DFT results

Q: What does GGA-PBEsol give for cubic MnCoZn6 in Fm-3m?
A: The unit cell volume is 406.4 Å³ and the number of formula units Z is 4.

Q: What does r²SCAN give for triclinic HfNbCu2 in P-1?
A: The unit cell volume (Z = 20) is 1242 Å³.

Q: What does PET-OMat-S (machine-learned potential) give for monoclinic In4N3Cl3 in Cm?
A: The unit cell volume (20 atoms) is 440.5 Å³.

Task: estimate the GGA-PBEsol result for LiZrRhSi in F-43m.
Answer: unit cell volume 231.0 Å³, number of atoms in the cell 16 and volume per atom 14.44 Å³

Q: What does DFT-LDA give for hexagonal GeTe in P63mc?
A: The unit cell volume (4 atoms) is 125.8 Å³ and the volume per atom is 31.46 Å³.

Q: What does GGA-PBE give for RuIr in P-6m2?
A: The unit cell volume (2 atoms) is 28.18 Å³ and the volume per atom is 14.09 Å³.

Task: estimate the PET-MAD-S 1.6 (machine-learned potential) result for orthorhombic YTaN2 in Pnma.
Answer: unit cell volume 200.5 Å³, number of atoms in the cell 16 and volume per atom 12.53 Å³

Task: estimate the r²SCAN+D3(BJ) result for monoclinic NaLiHg2I6 in Cm.
Answer: unit cell volume 741.2 Å³ and number of formula units Z 2

Task: estimate the r²SCAN result for tetragonal Fe2VCSn in P4/mmm (remark: not the ground state).
Answer: unit cell volume (5 atoms) 62.49 Å³

Task: estimate the r²SCAN result for orthorhombic MnFe2Se4 in P222.
Answer: unit cell volume (7 atoms) 181.9 Å³

Q: What does MS-PBEl give for hexagonal ScSe in P63mc?
A: The unit cell volume is 111.4 Å³ and the number of formula units Z is 2.

Task: estimate the r²SCAN+rVV10 result for monoclinic OsGe2 in C2/m.
Answer: unit cell volume (12 atoms) 186.7 Å³